Simulation summary

compound & space group & method & remark & result \\
\hline
AgAuO3 & Cc, monoclinic & DFT-HSE06 & - & unit-cell volume 260.0 Å³; number of atoms in the cell 20 \\
HfV2S2Se3Te & Cm & HSE06+D3(BJ) & - & unit-cell volume 361.2 Å³; number of atoms in the cell 18; volume per atom 20.07 Å³ \\
Al3CuNi & Cmcm, orthorhombic & DFT-r2SCAN & - & unit-cell volume (20 atoms) 262.7 Å³; volume per atom 13.13 Å³ \\
HfSe8Zr3 & Pm, monoclinic & DFT-PBE & - & unit-cell volume 287.0 Å³; number of formula units Z 1 \\
Al3Ca2Ga5 & Amm2, orthorhombic & DFT-r2SCAN & - & unit-cell volume 408.7 Å³; number of formula units Z 2 \\
Na2O & Pnma & DFT-r2SCAN & - & unit-cell volume (Z = 4) 154.8 Å³ \\
Ce3FeN & Pm-3m, cubic & MACE-MPA-0 (machine-learned potential) & not the ground state & unit-cell volume 112.0 Å³; number of atoms in the cell 5 \\
CaGe3Mg2Ni & C2/m, monoclinic & DFT-r2SCAN & - & unit-cell volume 527.0 Å³; number of atoms in the cell 28 \\
Al3AsP2 & P3m1, trigonal & GFN1-xTB (tight binding) & - & unit-cell volume 128.7 Å³; number of atoms in the cell 6 \\
C6Gd5Mn2 & R-3m, rhombohedral & PBE+U & - & unit-cell volume (hexagonal axes, Z = 3) 602.2 Å³ \\
AlB2-type TiB2 & P6/mmm & OFR2 & - & unit-cell volume 25.54 Å³; number of atoms in the cell 3 \\
As4Se3Te3 & R3m, rhombohedral & r2SCAN+D4 & - & unit-cell volume (hexagonal axes) 774.9 Å³; number of formula units Z 3; volume per atom 25.83 Å³ \\
CS14 & R-3m & r2SCAN+D3(BJ)-ATM & - & unit-cell volume (hexagonal axes, 45 atoms) 1162 Å³ \\
CaGeH6 & R-3 & WC & - & unit-cell volume (hexagonal axes) 227.4 Å³; number of formula units Z 3; volume per atom 9.473 Å³ \\
As2MnNi7Sb2 & I4/mmm, tetragonal & DFT-r2SCAN & - & unit-cell volume (24 atoms) 363.6 Å³ \\
face-centered cubic molybdenum & - & DFT-PBEsol & - & unit-cell volume (4 atoms) 62.34 Å³ \\
Au3Ca2In2Pd & P3m1, trigonal & DFT-r2SCAN & - & unit-cell volume (8 atoms) 174.4 Å³ \\
CaLaSi4Tc4 & P4/mmm, tetragonal & DFT-r2SCAN & - & unit-cell volume 178.9 Å³; number of atoms in the cell 10 \\
Ge3O8Sn & Immm, orthorhombic & PBEsol+D3(BJ) & - & unit-cell volume 246.8 Å³; number of formula units Z 2 \\
Ga6S6Se2Te & C2/m, monoclinic & rev-vdW-DF2 & - & unit-cell volume 614.9 Å³; number of formula units Z 2; volume per atom 20.50 Å³ \\
AsCl2Ge2N & Pc, monoclinic & rev-vdW-DF2 & - & unit-cell volume (Z = 2) 288.0 Å³ \\
RbSrCaO6I & R3 & r2SCAN+D4 & - & unit-cell volume (hexagonal axes, 30 atoms) 480.0 Å³ \\
HfO3 & Cmcm, orthorhombic & r2SCAN+D3(BJ) & - & unit-cell volume 184.5 Å³; number of formula units Z 4 \\
Cr2O3Sr & Cmmm, orthorhombic & r2SCAN+rVV10 & - & unit-cell volume 159.8 Å³; number of atoms in the cell 12; volume per atom 13.32 Å³ \\
Pt4Zn5 & I4/mmm, tetragonal & DFT-r2SCAN & - & unit-cell volume 261.9 Å³; number of atoms in the cell 18 \\
Al2Cu4ScTi & P4/mmm, tetragonal & PET-OMat-S (machine-learned potential) & - & unit-cell volume 113.9 Å³; number of atoms in the cell 8; volume per atom 14.24 Å³ \\
Ca2Pt2Ag & Immm & DFT-r2SCAN & - & unit-cell volume 215.7 Å³; number of atoms in the cell 10 \\
lithium arsenide & P6_3/mmc, hexagonal & DFT-PBEsol & - & unit-cell volume 125.5 Å³; number of atoms in the cell 8 \\
B2 PtSc & - & PET-OMat (a learned potential that was trained on PBE), at its own relaxed structure and not DFT's & - & unit-cell volume 36.16 Å³; number of atoms in the cell 2 \\
ReS2Se2W & P-6m2, hexagonal & PBE+D3(BJ) & - & unit-cell volume (Z = 1) 112.0 Å³ \\
Ca5Mg & P-62m, hexagonal & DFT-r2SCAN & - & unit-cell volume (6 atoms) 233.9 Å³; volume per atom 38.98 Å³ \\
Al8Pd4Sr & I4/mmm, tetragonal & r2SCAN+rVV10 & - & unit-cell volume 425.6 Å³; number of formula units Z 2; volume per atom 16.37 Å³ \\